Simulation summary

hexagonal Re-In compound ReIn (P6/mmm, no. 191) | LAK | density of states within about 0.2 eV of the Fermi energy: 0.332 states/eV per atom
tetragonal AlFeNi2C (aluminum iron nickel carbide) (P4/mmm, no. 123) | MS1 (remark: doubtful: it includes the strain energy of another functional's geometry) | E_f: -0.15 eV/atom
rhombohedral CsRbRe2O8 (cesium rubidium rhenium oxide) (R-3m, no. 166) | r²SCAN | number of electrons in occupied 2p states per O atom: 4.7 | centroid of the occupied O 2p PDOS (E_VBM = 0): -1.55 eV
orthorhombic Li5Fe4Co2As6 (lithium iron cobalt arsenide) (Cmm2, no. 35) | r²SCAN | E_f: -0.42 eV/atom
ZrGe (Cmcm) | r²SCAN | plasma frequency: 3.35 eV | root-mean-square Fermi velocity: 5.25 ×10⁵ m/s | product of electrical resistivity ρ and carrier mean free path λ: 24.5 ×10⁻¹⁶ Ω m² | plasma frequency along the direction where it is lowest: 3.23 eV | maximum plasma energy ħω_p: 3.57 eV | ρ × λ (best axis): 22.2 ×10⁻¹⁶ Ω m²
rhombohedral K2TaNbO6 (potassium tantalum niobium oxide) (R3m, no. 160), (11-23)-oriented surface | r²SCAN | specific surface energy: 0.93 J/m²
rhombohedral PbCo15(CO3)16 (R-3, no. 148) | r2SCAN+U | volume: 9.7 A^3/atom
monoclinic Ag2Se2O7 (P2_1/c, no. 14) | r²SCAN | E_above_hull: 57 meV atom⁻¹ | cohesive energy: 3.27 eV/atom | mass per unit volume: 4.86 g/cm3
orthorhombic DySI (Pmmn, no. 59), free-standing 2D crystal, 1L nanosheet | r2SCAN+D3(BJ) (remark: not the ground state; doubtful) | cleaving energy: 0.19 J/m²
InAlTe3 (Cc), In vacancy, in the growth that favours it most | r2SCAN+rVV10 with HSE06 band edges | ΔEf(q = +1) with the Fermi energy at the VBM: 1.16 eV | ΔEf(q = -1) with the Fermi energy at the VBM: 1.90 eV | ΔEf(q = -2) with the Fermi energy at the VBM: 2.90 eV | ΔEf(q = -3) with the Fermi energy at the VBM: 4.10 eV
hexagonal Ca-Cu-In compound CaCuIn (P-62m, no. 189) | r²SCAN | real part ε1 of the complex permittivity for 633 nm light: -8.5 | ε2 at 633 nm: 16
monoclinic Cu2ZnGeTe3S (Cm, no. 8), substitutional Al on the Zn site | r2SCAN+rVV10 with HSE06 band edges | transition level ε(+1/0) measured from the VBM: 0.47 eV | donor ionization energy (+1/0): 0.02 eV